DFT results

When RbPaF6 (space group Cmme) (at 7.5 GPa) is calculated with PBE0, the computed lowest direct band-gap energy E_dir is 7.130 eV.
When CdMgS2 (space group No. 31) is calculated with HSE06, the computed lowest direct band-gap energy E_dir is 3.031 eV.
We ran LDA on CaN2Si (space group No. 129) and found that its computed lowest direct band-gap energy E_dir is 0.608 eV. In the lab, CaN2Si (orthorhombic, Pbca) shows an optical gap of 4.16 eV (approximate value, diffuse reflection spectrum).